Calculated properties

We ran r2SCAN meta-GGA on titanium monoantimonide [P2_13] and found that its elastic shear modulus is 58.0 GPa, its modulus of elasticity in tension is 148 GPa, its Poisson ratio (ν) is 0.28, its mass density is 7.18 g/cm3, its bulk modulus (K) is 111 GPa and its universal anisotropy index (5G_V/G_R + K_V/K_R − 6) is 0.20.
We ran r2SCAN meta-GGA on the Fe-Rh compound Fe3Rh2 [R-3m] and found that its average volume per atom is 13.1 Å3/atom.
We ran r2SCAN meta-GGA on rubidium arsenate [Pnma] and found that its average volume per atom is 20.4 Å3/atom.
When p-type carriers in calcium zirconium oxide Ca2Zr3O8 [C2/m] is calculated with HSE06 + SOC, the absolute Seebeck coefficient S(T = 300 K) at doping level N = 1e+18 cm⁻³ is 744 uV/K, the absolute Seebeck coefficient S(T = 300 K) at doping level N = 1e+19 cm⁻³ is 545 uV/K, the absolute Seebeck coefficient S(T = 300 K) at doping level N = 1e+20 cm⁻³ is 348 uV/K and the absolute Seebeck coefficient S(T = 300 K) at doping level N = 1e+21 cm⁻³ is 159 uV/K.
We ran r2SCAN meta-GGA on the barium zinc silicide BaZn2Si2 [I4/mmm] and found that its compressive thermal stress along a per unit temperature rise in a fixed cell at room temperature is 3.2 MPa/K, its temperature derivative of thermal pressure in the b direction at room temperature is 3.2 MPa/K and its thermal pressure coefficient along the c axis at room temperature is 2.7 MPa/K.
We ran r2SCAN meta-GGA on NiAu6Zn3 [P21/m] and found that its number of 3d electrons per nickel atom in filled states is 9.0, its band center ε_3d − E_F of occupied Ni states is -1.03 eV, its number of 5d electrons per gold atom in filled states is 9.8, its band center ε_5d − E_F of occupied Au states is -4.84 eV, its number of 3d electrons per zinc atom in filled states is 10 and its band center ε_3d − E_F of occupied Zn states is -7.81 eV.
We ran HSE06 hybrid DFT on the rubidium sodium tungsten fluoride Rb2NaWF6 [Fm-3m] and found that its calculated E_g^dir is 3.40 eV.
When the La-Al compound La5Al12 [I-4m2] is calculated with r2SCAN meta-GGA, the mass density is 4.10 g/cm3, the energy above the convex hull of competing phases is 19 meV atom⁻¹, the cohesive energy is 4.19 eV/atom and the total DOS at the Fermi energy is 0.50 per eV per atom.
We ran optPBE-vdW on AuClINa [R3m] and found that its average volume per atom is 34.4 Å3/atom.
When Al3Cu2HfNiSc2 [Amm2] is calculated with r2SCAN meta-GGA, the longest Ni bond length in the first coordination shell is 2.785 angstrom.
We ran r2SCAN meta-GGA on the V-Co compound V7Co [I4/mmm] (remark: metallic, and in good metals electrons carry most of the heat) and found that its P-wave velocity V_P is 6.04 km s⁻¹, its transverse speed of sound is 3.01 km s⁻¹, its average sound speed v_avg is 3.38 km s⁻¹, its Debye temperature (Θ_D) is 430 K and its glass limit of κ_lat is 1.2 W/(m·K).
We ran HSE06 hybrid DFT on As2F12Ni [P-1] and found that its largest magnitude of the magnetisation integrated over one Ni-centred atomic sphere is 1.78 μ_B.
When Ba3BeON2 [P4/mmm] is calculated with r²SCAN shifted to the HSE06 gap, the long-wavelength refractive index is 2.25, the electronic contribution to the dielectric constant is 5.07, the 589 nm refractive index is 2.32, the long-wavelength refractive-index anisotropy is 0.238, the birefringence at a wavelength of 589 nm is 0.186 and the direct optical absorption onset E_onset at 1 μm⁻¹ is 1.52 eV.
When the (010) surface plane of Br2FSnTl [Imm2] is calculated with r²SCAN+rVV10, the surface χ (semilocal DFT) is 3.47 eV and the surface ionization energy (IE) calculated with a semilocal XC functional is 6.66 eV.
When the Y-Ni-Hg-In compound Y3NiHg2In3 [P-62m] is calculated with r2SCAN meta-GGA, the optical reflectivity R at 450 nm is 50 %, the optical reflectivity R at 550 nm is 47 %, the optical reflectivity R at 633 nm is 54 % and the optical reflectivity R at 650 nm is 57 %.
We ran r²SCAN+rVV10 on the barium strontium nickel germanide BaSrNiGe [R3m] and found that its mean atoms-in-molecules (AIM) basin volume for Ba is 40.7 Å3, its mean atoms-in-molecules (AIM) basin volume for Sr is 39.6 Å3, its mean atoms-in-molecules (AIM) basin volume for Ni is 21.5 Å3 and its mean atoms-in-molecules (AIM) basin volume for Ge is 30.5 Å3.